{"formula": "barium niobium oxide (Ba4Nb2O9)", "sg": "P-3c1, trigonal", "xc": "r2SCAN meta-GGA", "unit cell volume (30 atoms) [Å³]": 517.8}
{"formula": "intermetallic Ta3Ga4", "sg": "Immm, orthorhombic", "xc": "GAM", "unit cell volume [Å³]": 227.7, "number of atoms in the cell": 14}
{"formula": "SiC", "sg": "P-6m2, hexagonal", "xc": "PET-OMAD-S (machine-learned potential)", "unit cell volume [Å³]": 17.80, "number of atoms in the cell": 2, "volume per atom [Å³]": 8.900}
{"formula": "intermetallic Ti3TaNi2", "sg": "Fmm2, orthorhombic", "xc": "EAM (force field)", "unit cell volume [Å³]": 367.4, "number of atoms in the cell": 24, "volume per atom [Å³]": 15.31}
{"formula": "CaB2GeO6", "sg": "R-3, rhombohedral", "xc": "r2SCAN meta-GGA", "unit cell volume (hexagonal axes, 30 atoms) [Å³]": 300.1}
{"formula": "Hg4TeSeS2", "sg": "Cm, monoclinic", "xc": "r2SCAN meta-GGA", "unit cell volume [Å³]": 467.2, "number of atoms in the cell": 16}
{"formula": "intermetallic Sc2Mn3Zn2Cd2", "sg": "Fmm2, orthorhombic", "xc": "GGA-PBEsol", "unit cell volume (36 atoms) [Å³]": 550.4, "volume per atom [Å³]": 15.29}
{"formula": "intermetallic Ti2Pt3", "sg": "I4/mmm, tetragonal", "xc": "r2SCAN meta-GGA", "unit cell volume [Å³]": 152.7, "number of formula units Z": 2}
{"formula": "intermetallic TaVIr2", "sg": "P4/mmm, tetragonal", "xc": "r2SCAN meta-GGA", "unit cell volume (4 atoms) [Å³]": 59.68, "volume per atom [Å³]": 14.92}
{"formula": "O1-NiO2", "sg": "P-3m1, trigonal", "xc": "rev-vdW-DF2", "unit cell volume (Z = 1) [Å³]": 29.54}
{"formula": "Ba2HFCl2", "sg": "P-4m2, tetragonal", "xc": "optPBE-vdW", "unit cell volume (Z = 1) [Å³]": 142.0}
{"formula": "titanium molybdenum nitride (TiMoN2)", "sg": "P-6m2, hexagonal", "xc": "GGA-PBE", "unit cell volume (4 atoms) [Å³]": 39.16, "volume per atom [Å³]": 9.790}
{"formula": "zirconium arsenide (Zr2As)", "sg": "I4/mmm, tetragonal", "xc": "r2SCAN meta-GGA", "unit cell volume [Å³]": 236.6, "number of formula units Z": 4}
{"formula": "cesium lanthanum ruthenium arsenide (CsLaRu4As4)", "sg": "Cmmm, orthorhombic", "xc": "r2SCAN meta-GGA", "unit cell volume (Z = 2) [Å³]": 422.4}
{"formula": "tantalum carbide (TaC)", "sg": "P-62m, hexagonal", "xc": "GGA-PBE", "unit cell volume (Z = 3) [Å³]": 73.45, "volume per atom [Å³]": 12.24}
{"formula": "NaLi2Ti3H3F18", "sg": "P1", "xc": "r2SCAN meta-GGA", "unit cell volume [Å³]": 336.7, "number of formula units Z": 1}
{"formula": "Hf3RuC2N2", "sg": "R-3m, rhombohedral", "xc": "GGA-PBEsol", "unit cell volume (hexagonal axes, 24 atoms) [Å³]": 266.9}
{"formula": "CaCdSb2", "sg": "P21/m", "xc": "r2SCAN+rVV10", "unit cell volume [Å³]": 217.6, "number of atoms in the cell": 8}
{"formula": "klockmannite CuSe", "sg": "P63/mmc, hexagonal", "xc": "r2SCAN+D3", "unit cell volume [Å³]": 233.9, "number of formula units Z": 6, "volume per atom [Å³]": 19.49}
{"formula": "B2 TiRu", "sg": "Pm-3m", "xc": "MACE-MPA-0 (a learned potential that was trained on PBE), at its own relaxed structure and not DFT's", "unit cell volume [Å³]": 29.12, "number of atoms in the cell": 2}
{"formula": "hafnium zinc oxide (Hf3ZnO)", "sg": "Cmcm, orthorhombic", "xc": "MACE-MPA-0 (machine-learned potential)", "unit cell volume [Å³]": 325.9, "number of formula units Z": 4}
{"formula": "In3GaSb4", "sg": "Amm2", "xc": "DFT-LDA", "unit cell volume [Å³]": 545.5, "number of formula units Z": 2}
{"formula": "zinc phosphide (Zn3P2)", "sg": "Pn-3m, cubic", "xc": "PBE+D3", "unit cell volume (10 atoms) [Å³]": 178.1, "volume per atom [Å³]": 17.81}
{"formula": "Cs2IrCl3I3", "sg": "R3m, rhombohedral", "xc": "GGA-PBEsol", "unit cell volume (hexagonal axes, 27 atoms) [Å³]": 946.6}